MACE-MPA-0 (machine-learned potential) gives AgAlPbO4 (space group I-4) a cell volume V of 728.1 Å³ and a number of atoms in the cell of 42.
DFT-PBEsol predicts that orthorhombic YRu2SiC (space group Cmcm, no. 63) has a unit cell volume (20 atoms) of 293.6 Å³.
DFT (r2SCAN) gives orthorhombic Ti4CBi2 (space group Pbam, no. 55) a unit cell volume (14 atoms) of 259.3 Å³.
DFT (LDA) predicts that hexagonal Sc2N (space group P63mc, no. 186) has a volume of the conventional unit cell of 91.50 Å³ and a number of atoms in the cell of 6.
DFT-PBEsol gives trigonal In2Ga4P3Bi3 (space group P3m1, no. 156) a conventional cell volume of 329.0 Å³, a number of atoms in the cell of 12 and a volume per atom of 27.42 Å³.
DFT-PBE predicts that tetragonal MgWO4 (magnesium tungsten oxide) (space group I41/amd, no. 141) has a conventional cell volume of 316.1 Å³ and a number of atoms in the cell of 24.
SevenNet-l3i5 (machine-learned potential) gives Al2B3P4Sb (space group R3m) a unit-cell volume (hexagonal axes) of 480.8 Å³, a number of formula units Z of 3 and a volume per atom of 16.03 Å³.
DFT (r2SCAN) gives PbOs2O6 (space group P-31m) a unit cell volume (9 atoms) of 125.6 Å³.
r2SCAN+rVV10 predicts that Rb2AgBiCl6 (space group I4/m) has a unit cell volume of 587.4 Å³ and a number of atoms in the cell of 20.
DFT-PBEsol predicts that monoclinic Nd2CoGe2 (space group C2/m, no. 12) has a unit-cell volume (Z = 4) of 415.2 Å³ and a volume per atom of 20.76 Å³.
DFT (r2SCAN) predicts that orthorhombic PtGeSi (space group Imm2, no. 44) has a cell volume (Z = 2) of 97.40 Å³ and a volume per atom of 16.23 Å³.
hybrid DFT (HSE06) predicts that triclinic CsPbSe3 (space group P-1, no. 2) has a volume of the conventional unit cell (10 atoms) of 400.0 Å³.
r2SCAN+rVV10 gives Mg3BiSb (space group P3m1) a cell volume (5 atoms) of 133.6 Å³ and a volume per atom of 26.71 Å³.
DFT-PBEsol predicts that rhombohedral Mg2Zn2S3Te (space group R3m, no. 160) has a volume of the unit cell (hexagonal axes) of 552.8 Å³ and a number of atoms in the cell of 24.
r2SCAN+rVV10 gives orthorhombic (NO2F)(ClF5) (space group Cmc21, no. 36) a cell volume of 529.6 Å³ and a number of atoms in the cell of 40.
DFT-PBE predicts that hexagonal LuNi5 (space group P6/mmm, no. 191) has a volume of the conventional unit cell of 80.16 Å³ and a number of formula units Z of 1.
DFT (r2SCAN) predicts that hexagonal Hf5Zr4C (space group P63/mmc, no. 194) has a unit cell volume of 421.6 Å³, a number of atoms in the cell of 20 and a volume per atom of 21.08 Å³.
PET-MAD-S 1.6 (machine-learned potential) gives monoclinic LiAg5Sn2 (space group Pm, no. 6) a unit cell volume (8 atoms) of 148.4 Å³.
DFT-PBEsol predicts that rhombohedral In2Ga3P5 (space group R3m, no. 160) has a cell volume V (hexagonal axes, 30 atoms) of 665.4 Å³ and a volume per atom of 22.18 Å³.
DFT (r2SCAN) predicts that orthorhombic Pb4C3Ge (space group Amm2, no. 38) has a volume of the unit cell of 351.0 Å³, a number of atoms in the cell of 16 and a volume per atom of 21.94 Å³.
DFT (r2SCAN) gives trigonal HfTi8PbSi2C6 (space group P-3m1, no. 164) a volume of the conventional unit cell (18 atoms) of 232.0 Å³.
PBE+D3(BJ) predicts that hexagonal PtO2 (platinum(IV) oxide) (space group P63mc, no. 186) has a unit cell volume of 72.31 Å³ and a number of formula units Z of 2.
DFT-PBEsol gives tetragonal Fe5PtPd3Ni (space group P4mm, no. 99) a unit cell volume of 127.7 Å³ and a number of formula units Z of 1.
DFT-PBEsol gives tetragonal Sr4ZnAu (space group P4/mmm, no. 123) a unit cell volume of 220.3 Å³ and a number of formula units Z of 1.
MACE-MPA-0 (machine-learned potential) gives Pb2TaO4 (space group I4/mmm) a unit cell volume (Z = 2) of 222.7 Å³ and a volume per atom of 15.91 Å³.
DFT (r2SCAN) predicts that Ga2Al3P5 (space group R3m) has a unit cell volume (hexagonal axes) of 613.2 Å³, a number of formula units Z of 3 and a volume per atom of 20.44 Å³.
DFT-PBEsol predicts that Hg5SSeTe3 (space group R3m) has a unit-cell volume (hexagonal axes) of 944.1 Å³ and a number of formula units Z of 3.
DFT (r2SCAN) predicts that cubic Ni24Pt5 (space group I-43m, no. 217) has a cell volume V of 665.8 Å³, a number of atoms in the cell of 58 and a volume per atom of 11.48 Å³.
DFT-PBEsol gives trigonal SnSbTe (space group P-3m1, no. 164) a cell volume V (12 atoms) of 371.8 Å³ and a volume per atom of 30.98 Å³.
DFT-PBEsol gives B5PBi2Sb2 (space group Imm2) a volume of the unit cell (Z = 2) of 346.8 Å³.
PBE+D3(BJ) gives Mo3ReS8 (space group Pmm2) a conventional cell volume of 205.8 Å³ and a number of atoms in the cell of 12.
DFT (r2SCAN) gives rhombohedral Ti3MoC4 (space group R-3m, no. 166) a cell volume V (hexagonal axes, 24 atoms) of 243.6 Å³.